Formula  Space group  Functional  States at the Fermi level per eV per atom of its element (Hf 5d)  States at the Fermi level per eV per atom of its element (V 3d)  States at the Fermi level per eV per atom of its element (Mn 3d)
Mn5V3Hf4  No. 38  DFT (r2SCAN)  0.40  0.47  0.50